- Ca6Te5 (space group No. 12): r2SCAN+rVV10 and r2SCAN Fröhlich coupling constant α for holes 2.00, polaronic binding energy of a hole 47 meV, hole-polaron mass m_pol 3.6 m_e, effective LO phonon energy ħω_LO 23 meV